Computed values

Al2O3 (R-3, No. 148)
functional: MACE-MPA-0+D3(BJ) (machine-learned potential)
cell volume V (hexagonal axes): 269.8 Å³
number of atoms in the cell: 30

Pd2AgCu (Fm-3m, No. 225)
functional: GGA-PBE
cell volume V (Z = 4): 244.9 Å³

Mg7Pb (P-6m2, No. 187)
functional: OFR2
cell volume V (8 atoms): 180.6 Å³

InI (Cmcm, No. 63)
functional: PET-OMat (a learned potential that was trained on PBE), at its own relaxed structure and not DFT's
cell volume V (Z = 4): 312.6 Å³